Calculated properties

At the r²SCAN+rVV10 shifted to the HSE06 gap level, K3IrCl6 (space group P21/c) shows an onset of direct absorption at 1 per μm of 3.72 eV, a computed onset above band gap of 0.15 eV, an onset of direct absorption at 10 per μm of 4.12 eV, a direct absorption at 589 nm of 0.00 per μm and an efficiency of an ideal solar cell 0.5 μm thick by direct absorption of 0.5 %. At the r²SCAN+rVV10 shifted to the HSE06 gap level, C$_{19}$H$_{11}$NO$_2$RuS (space group P$\bar{1}$, no. 2) shows an onset of direct absorption at 1 per μm of 3.24 eV, a computed onset above band gap of 0.01 eV, an onset of direct absorption at 10 per μm of 3.75 eV, a direct absorption at 589 nm of 0.00 per μm and an efficiency of an ideal solar cell 0.5 μm thick by direct absorption of 2.4 %. According to r²SCAN+rVV10 shifted to the HSE06 gap, C8H18Cu3N12O6S2 (space group P-1) has an onset of direct absorption at 1 per μm of 3.49 eV, a computed onset above band gap of 0.56 eV, an onset of direct absorption at 10 per μm of 4.04 eV, a direct absorption at 589 nm of 0.00 per μm and an efficiency of an ideal solar cell 0.5 μm thick by direct absorption of 1.5 %. According to r²SCAN+rVV10 shifted to the HSE06 gap, Sn$_2$KRbBr$_6$ (space group R3, no. 146) has an onset of direct absorption at 1 per μm of 2.76 eV, a computed onset above band gap of 0.01 eV, an onset of direct absorption at 10 per μm of 3.12 eV, a direct absorption at 589 nm of 0.00 per μm and an efficiency of an ideal solar cell 0.5 μm thick by direct absorption of 7.5 %. According to r²SCAN shifted to the HSE06 gap, ZnMgLi$_2$F$_6$ (space group R3, no. 146) has an onset of direct absorption at 1 per μm of 8.91 eV, a computed onset above band gap of 0.54 eV, an onset of direct absorption at 10 per μm of 9.55 eV, a direct absorption at 589 nm of 0.00 per μm and an efficiency of an ideal solar cell 0.5 μm thick by direct absorption of 0.0 %. According to r²SCAN+rVV10 shifted to the HSE06 gap, C$_{26}$H$_{32}$B$_2$N$_2$P$_2$ (space group P$\bar{1}$, no. 2) has an onset of direct absorption at 1 per μm of 4.92 eV, a computed onset above band gap of 0.03 eV, an onset of direct absorption at 10 per μm of 4.99 eV, a direct absorption at 589 nm of 0.00 per μm and an efficiency of an ideal solar cell 0.5 μm thick by direct absorption of 0.0 %. At the r²SCAN shifted to the HSE06 gap level, Gd5As2O10Br (space group C2/m) shows an onset of direct absorption at 1 per μm of 4.34 eV, a computed onset above band gap of 0.04 eV, an onset of direct absorption at 10 per μm of 4.52 eV, a direct absorption at 589 nm of 0.00 per μm and an efficiency of an ideal solar cell 0.5 μm thick by direct absorption of 0.0 %. According to r²SCAN+U shifted to the HSE06 gap, PaMnCo$_2$O$_6$ (space group P1, no. 1) has an onset of direct absorption at 1 per μm of 2.93 eV, a computed onset above band gap of 0.26 eV, an onset of direct absorption at 10 per μm of 4.27 eV, a direct absorption at 589 nm of 0.00 per μm and an efficiency of an ideal solar cell 0.5 μm thick by direct absorption of 4.9 %. At the r²SCAN+rVV10 shifted to the HSE06 gap level, KNaCa2Cl6 (space group R3) shows an onset of direct absorption at 1 per μm of 6.93 eV, a computed onset above band gap of 0.05 eV, an onset of direct absorption at 10 per μm of 7.57 eV, a direct absorption at 589 nm of 0.00 per μm and an efficiency of an ideal solar cell 0.5 μm thick by direct absorption of 0.0 %. According to r²SCAN+rVV10 shifted to the HSE06 gap, NpLiCsCl$_6$ (space group P$\bar{3}$1c, no. 163) has an onset of direct absorption at 1 per μm of 3.76 eV, a computed onset above band gap of 0.01 eV, an onset of direct absorption at 10 per μm of 4.97 eV, a direct absorption at 589 nm of 0.00 per μm and an efficiency of an ideal solar cell 0.5 μm thick by direct absorption of 0.3 %. At the r²SCAN+U shifted to the HSE06 gap level, NiCa$_2$TeO$_6$ (space group P2$_1$/c, no. 14) shows an onset of direct absorption at 1 per μm of 4.67 eV, a computed onset above band gap of 0.46 eV, an onset of direct absorption at 10 per μm of 5.09 eV, a direct absorption at 589 nm of 0.00 per μm and an efficiency of an ideal solar cell 0.5 μm thick by direct absorption of 0.0 %. At the r²SCAN+rVV10 shifted to the HSE06 gap level, C$_{18}$H$_{20}$N$_4$O$_8$ (space group P$\bar{1}$, no. 2) shows an onset of direct absorption at 1 per μm of 3.91 eV, a computed onset above band gap of 0.90 eV, an onset of direct absorption at 10 per μm of 4.19 eV, a direct absorption at 589 nm of 0.00 per μm and an efficiency of an ideal solar cell 0.5 μm thick by direct absorption of 0.5 %.